{"formula": "Be2PN3", "sg": "Cmc21", "case": "C replacing N, Wyckoff site 4a, (x, y, z) = (0, 0.35, 0.86), atomic chemical potentials minimizing the defect formation energy", "xc": "r2SCAN with HSE06 band edges", "ΔEf(q = +1) with the Fermi energy at the VBM [eV]": 1.59, "ΔEf(q = 0) with the Fermi energy at the VBM [eV]": 2.16, "ΔEf(q = -1) with the Fermi energy at the VBM [eV]": 4.04}
{"formula": "SbSe2", "sg": "C2/m", "case": "S replacing Se, 4i site, fractional coordinates 0.35, 0, 0.4, growth regime where this defect forms most readily", "xc": "r2SCAN+rVV10 with HSE06 band edges", "ΔEf(q = 0) with the Fermi energy at the VBM [eV]": 0.01}
{"formula": "CdZnS2", "sg": "Pna21", "case": "Zn vacancy, in the growth that favours it most", "xc": "r2SCAN with HSE06 band edges", "ΔEf(q = +4) with the Fermi energy at the VBM [eV]": 1.46, "ΔEf(q = +2) with the Fermi energy at the VBM [eV]": 1.08, "ΔEf(q = +1) with the Fermi energy at the VBM [eV]": 2.01, "ΔEf(q = 0) with the Fermi energy at the VBM [eV]": 2.50, "ΔEf(q = -1) with the Fermi energy at the VBM [eV]": 3.23, "ΔEf(q = -2) with the Fermi energy at the VBM [eV]": 4.50}
{"formula": "Ag2CdSnS4", "sg": "Pc", "case": "In on Cd's site, in the growth that favours it most", "xc": "r2SCAN+rVV10 with HSE06 band edges", "ΔEf(q = +1) with the Fermi energy at the VBM [eV]": -0.52, "ΔEf(q = 0) with the Fermi energy at the VBM [eV]": 1.04, "ΔEf(q = -1) with the Fermi energy at the VBM [eV]": 2.99}